With r2SCAN meta-GGA, we obtain for D1a Ni4W (+2.4% axial strain in the [110] direction) a min. optical phonon freq. at Γ (imag. as negative) of 176.6 1/cm.